Task: estimate the r²SCAN+U result for V3Si2O8 [Pc].
Answer: magnetic moment 0.00 μB/formula unit

Q: What does r²SCAN+rVV10 give for Al2TeO6 [P42/mnm]?
A: The total magnetization is 0.00 μB per formula unit.

Q: What does HSE12 give for MnCu5Al [P4/mmm] (remark: not the ground state)?
A: The net moment per formula unit is 0.00 μB.

Q: What does GGA-PBE give for BaPd2Te2 [I4/mmm]?
A: The total magnetic moment is 0.00 μB/formula unit.

Task: estimate the WC result for TiFePt2 [I4/mmm].
Answer: total spin moment 2.52 μB per formula unit

Task: estimate the PBEsol+SOC result for MnPd5 [C2/m] (remark: not the ground state).
Answer: total spin moment 4.82 μB per formula unit

Q: What does r²SCAN give for ReTe2 [P-3m1] (remark: another spin order may be lower)?
A: The magnetic moment per formula unit is 1.49 μB.

Task: estimate the r²SCAN result for SrZnIO6 [P312].
Answer: net magnetic moment 1.00 μB per formula unit

Task: estimate the PBE0 result for LuCdF5 [Cc].
Answer: total magnetic moment 0.00 μB per formula unit

Q: What does vdW-DF-cx give for Tl2Ag2GeTe4 [Fmm2]?
A: The total magnetization is 0.00 μB per formula unit.

Task: estimate the r²SCAN result for PbCuF6 [P-1].
Answer: total magnetic moment 1.00 μB per formula unit

Q: What does HSE give for MnFe2Co4Pd2 [P3m1] (remark: another spin order may be lower)?
A: The magnetic moment is 17.77 μB per formula unit.

Q: What does r²SCAN give for Y2MnIr4Ge3 [P-4m2]?
A: The total magnetic moment is 0.00 μB/formula unit.

Task: estimate the r²SCAN result for LiCuSi2B12 [Cc].
Answer: net moment per formula unit 0.00 μB

Q: What does r²SCAN give for BaGa2MoS6 [P63/mcm] (remark: the magnetic order is undecided)?
A: The magnetic moment is 0.00 μB per formula unit.

Q: What does r²SCAN give for VMo2S4 [C2/m]?
A: The total spin moment is 0.00 μB/formula unit.

Q: What does r²SCAN give for Ba2NiRuO6 [Fm-3m]?
A: The total spin moment is 4.0 μB per formula unit.

Task: estimate the r²SCAN result for Fe2Co3Ga [P-3m1].
Answer: magnetic moment per formula unit 10.03 μB

Task: estimate the r²SCAN result for TlLuF6 [P21/m].
Answer: total magnetic moment per formula unit 0.00 μB

Task: estimate the GGA-PBEsol result for Ru2CoRh [Pmm2] (remark: not the ground state).
Answer: net moment 0.95 μB/formula unit

Task: estimate the r²SCAN result for Tc33Ni9Pd22 [P-6m2] (remark: the magnetic order is undecided).
Answer: magnetic moment 2.95 μB/formula unit

Task: estimate the r²SCAN result for Mg2CuZn3 [P4332].
Answer: total spin moment 0.00 μB/formula unit

Q: What does r²SCAN give for InGa2Se4 [Cc]?
A: The magnetic moment is 0.00 μB/formula unit.

Task: estimate the GGA-PBE result for Fe2CoPd3Ni2 [Amm2] (remark: another spin order may be lower).
Answer: magnetic moment per formula unit 10.05 μB

Q: What does r²SCAN give for BaIrGaGe2 [Imm2]?
A: The total magnetic moment is 0.00 μB/formula unit.

Task: estimate the r²SCAN+rVV10 result for rhombohedral BiFeO3 (remark: in its own antiferromagnetic order).
Answer: magnetic moment 0.00 μB/formula unit

Task: estimate the MS2 result for hexagonal Sc3In [P63/mmc].
Answer: magnetic moment 1.6 μB/formula unit

Task: estimate the r²SCAN result for CoSiO3 [Pmma] (remark: another spin order may be lower).
Answer: net moment per formula unit 3.0 μB

Q: What does r²SCAN give for MnCrVS4 [Cm]?
A: The total spin moment is 0.00 μB per formula unit.

Q: What does LDA+U give for Mn3FePb2F12 [C2] (remark: another spin order may be lower)?
A: The total magnetic moment is 19.00 μB/formula unit.

Q: What does r²SCAN give for MnRhP4 [P2/m]?
A: The total spin moment is 0.48 μB/formula unit.

Q: What does r²SCAN give for Li2Ir [P-3m1]?
A: The total spin moment is 0.00 μB per formula unit.